Calculated properties

Within EAM (force field), CoTa2 in I4/mcm, tetragonal (+2% (110) biaxial strain, out-of-plane dimension fixed) is found to have a strain energy per atom of 13.53 meV per atom and an average in-plane normal stress (+ tensile, − compressive) of 6.724 GPa.
Within BEEF-vdW, InHg2CuSe4 in I-4, tetragonal (+1% equibiaxial strain in (001)) is found to have a strain energy per atom of 0.652 meV per atom and an average in-plane normal stress (+ tensile, − compressive) of 0.387 GPa.
Within PET-MAD-S 1.6 (machine-learned potential), PbGeSi in P-3m1, trigonal (+1.2% equibiaxial strain in (0001)) is found to have a strain energy per atom of 2.414 meV per atom and an average in-plane normal stress (+ tensile, − compressive) of 1.201 GPa.
Within r2SCAN+D3(BJ), WZ indium(III) phosphide (strained +1.5% in shear between [11-20] and [0001]) is found to have a strain energy per atom of 0.501 meV per atom and a shear stress σs of 0.421 GPa.
wurtzite Si0.5Ge0.5 in P63mc, hexagonal (strained +1.2% in shear between [11-20] and [0001]) was studied in rSCAN, where its strain energy per atom equals 0.512 meV per atom and its shear stress σs equals 0.608 GPa.
Within r2SCAN meta-GGA, paraelectric barium monoaluminate (uniaxial strain ∥ [1-100]: -0.75%) is found to have a strain energy per atom of 0.301 meV per atom and a stress along the uniaxial loading direction (positive for tension) of -0.864 GPa.
Within SOGGA, Ga2InBSb3P in Cm, monoclinic (+2% equibiaxial strain in (010)) (remark: doubtful) is found to have a strain energy per atom of 6.953 meV per atom.
Within PET-OMat-S (machine-learned potential), GeSi2 in I41/amd, tetragonal (+1.6% equibiaxial strain in (001)) is found to have a strain energy per atom of 4.823 meV per atom and an average in-plane normal stress (+ tensile, − compressive) of 2.233 GPa.
CoFe2 in P-3m1, trigonal (+2.4% equibiaxial strain in (0001)) was studied in MACE-MPA-0 (machine-learned potential), where its strain energy per atom equals 17.19 meV per atom and its average in-plane normal stress (+ tensile, − compressive) equals 9.435 GPa.
TaNi3 in Pmmn (-2% uniaxial strain along [100]) was studied in EAM (force field), where its strain energy per atom equals 3.357 meV per atom and its stress along the uniaxial loading direction (positive for tension) equals -4.327 GPa.
Li2TeIBr5 in Cm (+1% uniaxial strain along [100]) was studied in r2SCAN+D3(BJ), where its strain energy per atom equals 0.314 meV per atom and its stress along the uniaxial loading direction (positive for tension) equals 0.343 GPa.